Formula, Theory, Remark, Effective work function of the metal on the dielectric [eV]
Al₃Si/a-HfO₂, r2SCAN, a learned potential made the glass; this method failed a lab check: effective work function on HfO₂, 3.566
Ru₃Co/a-ZrO₂, r2SCAN, a learned potential made the glass; this method failed a lab check: effective work function on HfO₂, 4.478
crystalline Tc on amorphous HfO2 with 4.5 O/nm² between them, r2SCAN, a learned potential made the glass; this method failed its lab check, 4.422
AuNi/a-ZrO₂, r2SCAN, a learned potential made the glass; this method failed a lab check: effective work function on HfO₂, 4.602
CuNi on amorphous HfO2, r2SCAN, a learned potential made the glass; this method failed a lab check: effective work function on HfO₂, 4.132
Re₃Ir/a-ZrO₂, r2SCAN, a learned potential made the glass; this method failed a lab check: effective work function on HfO₂, 4.381
Co₃Zr/a-ZrO₂, r2SCAN, a learned potential made the glass; this method failed a lab check: effective work function on HfO₂, 4.011
"crystalline W₃ZrN₄/a-HfO₂, interfacial oxygen 7 nm⁻²", r2SCAN, a learned potential made the glass; this method failed its lab check, 4.974